Within PBEsol, zircon-type LuAsO₄ is found to have an effective mass of electrons of 0.40 mₑ.

Within r²SCAN+rVV10, In₂O₃ (P3₁21, No. 152) (+1% biaxial strain in the (11-20) plane) is found to have an effective mass of electrons of 0.14 mₑ. Experiment gives unstrained In2O3 (cubic, Ia-3) an electron mass of 0.3 m_e.

AuCrTeSe (R3m) was studied in r²SCAN+rVV10, where its effective mass of electrons equals 0.70 mₑ.

Within rev-vdW-DF2, MgSnN₂ (R3̄m, No. 166) is found to have an effective mass of electrons of 0.16 mₑ.

BaSn₂I₆ (R3̄m, No. 166) was studied in r²SCAN+rVV10, where its effective mass of electrons equals 0.44 mₑ.

InGa₂AlAs₄ (P4̄m2, No. 115) (on the lattice of InGa2AlP4) was studied in GLLB-SC (remark: doubtful), where its effective mass of electrons equals 0.33 mₑ.

Na₂Pb₂O₃ (C2/c, No. 15) was studied in r2SCAN, where its effective mass of electrons equals 0.73 mₑ.

GaAl2P2As (P3m1) was studied in PBEsol, where its effective mass of electrons equals 0.33 mₑ.